{"formula": "magnesium rhodium hydride MgRhH", "sg": "P4/mmm, #123", "xc": "r2SCAN", "magnetic moment [μB/formula unit]": 0.00}
{"formula": "NiPt", "sg": "R-3m", "xc": "PBEsol", "magnetic moment [μB/formula unit]": 0.97}
{"formula": "Bi-2201 (Sr2Bi2CuO6)", "sg": "Cccm, #66", "xc": "r2SCAN+U+rVV10", "magnetic moment [μB/formula unit]": 0.00}
{"formula": "intermetallic Tb2Pd2Sn", "sg": "P4/mbm, #127", "xc": "r2SCAN", "remark": "4f moments left out", "magnetic moment [μB/formula unit]": 0.00}
{"formula": "Na6NHBr2", "sg": "Fm-3m, #225", "xc": "r2SCAN", "magnetic moment [μB/formula unit]": 0.00}
{"formula": "Ba2Hf2Si3O12", "sg": "P2_12_12_1, #19", "xc": "r2SCAN", "magnetic moment [μB/formula unit]": 0.00}
{"formula": "La6Al14Sn18Ge2Sb19", "sg": "P-3m1, #164", "xc": "PBEsol", "magnetic moment [μB/formula unit]": 0.00}
{"formula": "BiMo2O7(O3)", "sg": "P2_1/m, #11", "xc": "r2SCAN+rVV10", "magnetic moment [μB/formula unit]": 1.00}
{"formula": "manganese iridium germanide MnIr2Ge", "sg": "Fm-3m, #225", "xc": "HSE06", "remark": "another spin order may be lower", "magnetic moment [μB/formula unit]": 5.01}
{"formula": "B1 CrN", "xc": "r2SCAN+D3", "remark": "in its own antiferromagnetic order", "magnetic moment [μB/formula unit]": 0.00}
{"formula": "nickel copper hydride Ni3CuH2", "sg": "Cmmm, #65", "xc": "r2SCAN", "magnetic moment [μB/formula unit]": 0.59}
{"formula": "Li2Nb4O11", "sg": "Cc", "xc": "HSE06", "magnetic moment [μB/formula unit]": 0.00}